Simulation summary

[r²SCAN, harmonic] NbBO4 (I-4, No. 82): ratio of the lowest phonon gap's upper edge to its lower (1 if there is no gap) by r2SCAN = 1.75, zero-point energy by r2SCAN = 94.1 meV per atom, vibrational entropy at 298 K by r2SCAN = 105.0 J/(mol K)
[PBEsol+DMFT] IrCo2Al4 (Cmmm, No. 65): electronic heat capacity coefficient γ = 8.456 mJ/(mol K²)
[r²SCAN] La3CuGa3Ge2 (P-62m, No. 189): energy above hull = 136 meV/atom, cohesive energy = 4.23 eV/atom, states at Fermi level = 0.47 per eV per atom, unenhanced Sommerfeld coefficient = 10.08 mJ/(mol K²), density = 6.82 g/cm³
[PBEsol+DMFT] Rh4Ni3Ge (I4/mmm), (100) surface, 3.8 Å film: electronic heat capacity coefficient γ = 90.08 mJ/(mol K²)
[r²SCAN] La4O3N (Cmmm, No. 65): energy above hull = 3 meV/atom, cohesive energy = 6.35 eV/atom, states at Fermi level = 0.38 per eV per atom, unenhanced Sommerfeld coefficient = 7.12 mJ/(mol K²), density = 7.36 g/cm³
[r²SCAN] La12Cu5In (Immm, No. 71): energy above hull = 29 meV/atom, cohesive energy = 3.99 eV/atom, states at Fermi level = 1.04 per eV per atom, unenhanced Sommerfeld coefficient = 44.3 mJ/(mol K²), density = 6.45 g/cm³
[r²SCAN] HfTi2Ni4Sb4 (I-42m, No. 121): isochoric heat capacity (50 K) = 60 J/(mol K), isochoric heat capacity (100 K) = 160 J/(mol K), isochoric heat capacity (200 K) = 234 J/(mol K), isochoric heat capacity (298 K) = 255 J/(mol K), isochoric heat capacity (600 K) = 270 J/(mol K), isochoric heat capacity (1000 K) = 273 J/(mol K)
[PBEsol+DMFT] Ir3Co4Rh (P4mm, No. 99): electronic heat capacity coefficient γ = 109.52 mJ/(mol K²)
[r²SCAN] Ti4ZnInN2 (P-6m2, No. 187): energy above hull = 18 meV/atom, cohesive energy = 5.20 eV/atom, states at Fermi level = 0.49 per eV per atom, unenhanced Sommerfeld coefficient = 9.28 mJ/(mol K²), density = 6.08 g/cm³
[r²SCAN+rVV10] a-Si17.7Al9.4Zn6La4.5O62.3 (remark: a learned potential made the glass): vibrational entropy at 300 K = 2.01 k_B per atom, zero-point energy = 89.7 meV/atom
[PET-OMAD-S (machine-learned potential)] Y2VPO8 (I-4m2, No. 119): mean linear thermal expansion coefficient at 300 K = 4.662 10⁻⁶/K, thermal expansion coefficient across the c axis at 300 K = 4.036 10⁻⁶/K, thermal expansion coefficient along the c axis at 300 K = 5.913 10⁻⁶/K, mean Grüneisen parameter at 300 K = 0.775, heat capacity at constant pressure at 300 K = 213.8 J/(mol K), entropy at 298.15 K = 212.4 J/(mol K)
[r²SCAN] PrFeGe3 (I4mm, No. 107): energy above hull = 56 meV/atom, states at Fermi level = 0.30 per eV per atom, unenhanced Sommerfeld coefficient = 3.55 mJ/(mol K²), density = 7.29 g/cm³, net moment without 4f moments = 1.06 μB per formula unit
[r²SCAN] Cu3SnSeS3 (Cm, No. 8): energy above hull = 3 meV/atom, cohesive energy = 3.70 eV/atom, states at Fermi level = 0.50 per eV per atom, unenhanced Sommerfeld coefficient = 9.36 mJ/(mol K²), density = 5.04 g/cm³, formation energy with spin-orbit coupling = -0.408 eV/atom
[r²SCAN] Nb12PtSn3 (Pmmm, No. 47): energy above hull = 10 meV/atom, cohesive energy = 6.06 eV/atom, states at Fermi level = 1.06 per eV per atom, unenhanced Sommerfeld coefficient = 39.8 mJ/(mol K²), density = 9.46 g/cm³, formation energy with spin-orbit coupling = -0.278 eV/atom
[r²SCAN] Ag14ZnSb (Amm2, No. 38): energy above hull = 39 meV/atom, cohesive energy = 2.74 eV/atom, states at Fermi level = 0.24 per eV per atom, unenhanced Sommerfeld coefficient = 9.1 mJ/(mol K²), density = 9.99 g/cm³, formation energy with spin-orbit coupling = 0.027 eV/atom
[r²SCAN+U] Ba2NbVO6 (I4/mmm): isochoric heat capacity (50 K) = 33 J/(mol K), isochoric heat capacity (100 K) = 89 J/(mol K), isochoric heat capacity (200 K) = 166 J/(mol K), isochoric heat capacity (298 K) = 202 J/(mol K), isochoric heat capacity (600 K) = 235 J/(mol K), isochoric heat capacity (1000 K) = 244 J/(mol K)
[r²SCAN] Nb2Fe3Ga (P6_3/mmc, No. 194): energy above hull = 7 meV/atom, cohesive energy = 5.14 eV/atom, states at Fermi level = 0.98 per eV per atom, unenhanced Sommerfeld coefficient = 13.86 mJ/(mol K²), density = 8.43 g/cm³
[PBEsol+DMFT] ZnNi5 (Cmmm, No. 65), +1.5% uniaxial strain along [100]: electronic heat capacity coefficient γ = 65.46 mJ/(mol K²)
[PBEsol+DMFT] NiCu8(0 0 1) (I4/mmm, No. 139), 3.6 Å film: electronic heat capacity coefficient γ = 11.961 mJ/(mol K²)
[r²SCAN] La3Y2TaN6 (C2/m, No. 12): energy above hull = 48 meV/atom, cohesive energy = 6.35 eV/atom, states at Fermi level = 0.23 per eV per atom, unenhanced Sommerfeld coefficient = 6.5 mJ/(mol K²), density = 7.81 g/cm³, formation energy with spin-orbit coupling = -1.619 eV/atom
[PBEsol+DMFT] TiF (R-3m, No. 166), at 3 GPa: electronic heat capacity coefficient γ = 1.654 mJ/(mol K²)
[r²SCAN+rVV10] CsAg4Pb3Cl12 (R32, No. 155): energy above hull = 157 meV/atom, cohesive energy = 2.98 eV/atom, states at Fermi level = 0.40 per eV per atom, unenhanced Sommerfeld coefficient = 19.0 mJ/(mol K²), density = 4.19 g/cm³, formation energy with spin-orbit coupling = -1.011 eV/atom
[PBEsol+DMFT] Ti3Ru (Immm), -2% biaxial strain in the (001) plane: electronic heat capacity coefficient γ = 12.904 mJ/(mol K²)
[PBEsol+DMFT] TiInBr6 (R-3): electronic heat capacity coefficient γ = 11.456 mJ/(mol K²)